At the HSE06+D3(BJ) level, a tellurium-on-iodine substitution (Te_I) in I1 Po1 Sb1 in C2/m (on 1 of 12 sublattice sites) shows a calculated largest spacing between adjacent energy levels near the Fermi level of 0.580 eV and a calculated HOMO-LUMO gap of 0.000 eV.

At the r2SCAN level, K3 Mo2 Np1 O10 in P-1 shows a mean atomic volume of 17.7 Å³ per atom.

At the r2SCAN+rVV10 level, the (110) surface of Ba4InP4 in P42/nmc (ending in 2 Ba over 2 P) shows a WF of 3.45 eV.

According to r2SCAN, La4 Rh1 Sn2 in P21/m has a resistivity × MFP, worst axis of 107 ×10⁻¹⁶ Ω m² and a current spin polarisation P of 17 %.

According to r2SCAN, NaSrAlH6 in F-43m (+1.5% shear strain between [001] and [110]) has a lowest zone-centre optic mode frequency (negative when imaginary) of -67.53 1/cm, an ε∞ (isotropic average) of 3.568 and a long-wavelength index of refraction (isotropic average) of 1.889.

At the r2SCAN level, Ga1 Lu1 Pd1 in Pnma shows a shear modulus of 31.9 GPa, a Young's modulus (Y) of 87.4 GPa, a Poisson's ratio of 0.37, a density of 10.4 g cm⁻³, a bulk modulus B of 111 GPa and a universal anisotropy index A^U of 0.95.

According to r2SCAN+rVV10, K2WSe4 in Pnma has a calculated bandgap of 1.38 eV.

According to PBEsol, Ca1 Cr4 Mn1 Se8 in F-43m (under uniaxial strain of +1% in the [111] direction) has a highest spin moment of any atom of 4.202 μ_B, a strain energy per atom of 0.378 meV/atom and a longitudinal stress in uniaxial tension (+) or compression (−) of 0.558 GPa.

At the SevenNet-0 (machine-learned potential) level, Bi1 Ca2 O7 Sb1 in Imma shows a Voigt–Reuss–Hill shear modulus of 64.59 GPa, a Young's modulus (Voigt–Reuss–Hill average) of 163.7 GPa, an ω_max(Γ) of the simulation cell of 751.0 1/cm, an enthalpy of mixing ΔH_mix from the Imma end members Ca2Bi2O7 and Ca2Sb2O7 of 21.36 meV/atom, a νH of 0.268 and a polycrystalline P-wave velocity of 6.002 km/s.

According to PBEsol, BTO in Amm2 (+5.4% shear deformation between [001] and [010]) (remark: doubtful) has a directionally averaged hole effective mass (harmonic mean) of 1.206 m0.

According to MACE-MPA-0 (machine-learned potential), Zr3Co3Zn2Hg in Ama2 (Pm order with 67% unlike pairs) has a Voigt–Reuss–Hill shear modulus of 41.90 GPa, a Young's modulus (Voigt–Reuss–Hill average) of 113.5 GPa, an ω_max(Γ) of the simulation cell of 229.9 1/cm, a ΔE relative to the Amm2 ordered structure (33% unlike pairs) of 15.07 meV/atom, a νH of 0.354 and a polycrystalline P-wave velocity of 4.579 km/s.

According to r2SCAN+U, ZnVF6 in C2/m has an avg. Bader charge (Zn) of 1.59 e, an avg. Bader charge (V) of 2.47 e and an avg. Bader charge (F) of -0.68 e.

At the PBEsol level, C1 Ga1 Mo1 Ti1 in P-3m1 shows a calculated bandgap of 0.00 eV.

At the r2SCAN+U level, Co1 Cr4 Mg1 O8 in F-43m shows a shear modulus of 76.4 GPa, a Young's modulus (Y) of 202 GPa, a Poisson's ratio of 0.32, a density of 4.79 g cm⁻³, a bulk modulus B of 192 GPa and a universal anisotropy index A^U of 0.40.

At the r2SCAN level, As2 Ba2 Mg1 in Cmc21 shows an E_form of -1.27 eV atom⁻¹.

At the r2SCAN+rVV10 with HSE06 band edges level, a lithium-on-zinc substitution (Li_Zn) in Mg3 Se4 Zn1 in P-43m (under the most favorable growth conditions for the defect) (remark: further charges may be stable) shows a ΔHf (EF = E_VBM + Eg/2) of 0.18 eV.